{"compound": "BaO3(211)", "space_group": "P-42_1m", "method": "r2SCAN", "remark": "may be polar", "surface energy [J/m²]": 0.71}
{"compound": "BeGeB2N4", "space_group": "I-4", "system": "(102) surface", "method": "r2SCAN", "surface energy [J/m²]": 2.34}